DFT results

Formula & Symmetry & Method & Remark & Total spin moment per formula unit [μB] \\
\hline
MnFeNi6 & P4/mmm & PW91 & - & 9.89 \\
rock-salt plutonium monoantimonide & - & DFT-HSE06 & other calculations of this phase find no net moment & 5.08 \\